{"compound": "hexagonal Sn2Al3PtCa3", "space_group": "P-62m, no. 189", "method": "DFT-r2SCAN", "cell volume per atom [A^3/atom]": 22.5}
{"compound": "tetragonal NbHfBiO6", "space_group": "P42nm, no. 102", "method": "DFT-r2SCAN", "hull distance [meV per atom]": 93, "E_coh [eV atom⁻¹]": 6.28, "D_calc [g/cm^3]": 7.89, "DFT+SOC formation energy [eV atom⁻¹]": -2.650}
{"compound": "orthorhombic Ag3PSe4(010) covered by cubic Nb(110)", "method": "r2SCAN+rVV10", "minimum distance across the interface d_min [Å]": 2.50, "interfacial dipole energy [eV]": -0.537}
{"compound": "MgO2", "space_group": "Pa-3", "system": "F on O's site", "method": "r2SCAN with HSE06 band edges", "remark": "further charges may be stable", "emission linewidth at 300 K for electron capture by the 0 charge state [eV]": 0.77}
{"compound": "β-GaS", "system": "gallium 2p core state, reference: gallium, in space group 64", "method": "DFT-r2SCAN", "binding energy E_B (E_VBM = 0) [eV]": 1117.07, "BE shift [eV]": 0.67, "initial-state core-level shift [eV]": -0.37, "relaxation contribution to the binding energy shift [eV]": 1.05}
{"compound": "tetragonal Ga3Zn4MgBa2", "space_group": "P-4m2, no. 115", "method": "DFT-r2SCAN", "cell volume per atom [A^3/atom]": 22.7}
{"compound": "monoclinic Mo12SnZn11O48", "space_group": "C2, no. 5", "method": "r2SCANh", "net magnetization [Bohr magnetons per atom]": 0.00}
{"compound": "orthorhombic Ga5Ir6Ti", "space_group": "Immm, no. 71", "method": "DFT-r2SCAN", "mean ε2 over 800–2500 nm (interband only, no Drude term)": 26}
{"compound": "monoclinic PuScNa2Te4", "space_group": "P2/m, no. 10", "method": "DFT-HSE06", "calculated band gap E_g [eV]": 1.53}
{"compound": "monoclinic ScYSe3", "space_group": "C2/m, no. 12", "system": "cobalt substituting for scandium (Co_Sc), 2a site at (0, 0, 0)", "method": "r2SCAN+rVV10 with HSE06 band edges", "N_unpaired (q = 0)": 2, "N_unpaired (q = -1)": 3, "N_unpaired (q = -2)": 2}
{"compound": "Sr8PtN4", "space_group": "R-3m", "method": "r2SCAN+rVV10", "remark": "metallic, and in good metals electrons carry most of the heat", "B/G": 1.88, "compressional wave velocity [km/s]": 3.78, "speed of sound (transverse waves) [km/s]": 2.10, "average sound velocity [km/s]": 2.34, "T_D [K]": 232, "κ_L,min [W/mK]": 0.49}
{"compound": "orthorhombic In2Ir2B", "space_group": "Immm, no. 71", "system": "at a pressure of 3 GPa", "method": "HSE12", "calculated band gap E_g [eV]": 0.00}